Computed values

Q: What does r2SCAN+rVV10 give for Nb₂PTe₂ [R-3m]?
A: The maximum plasma frequency over all directions is 4.18 eV and the plasma frequency anisotropy (ωp,max − ωp,min) is 3.49 eV.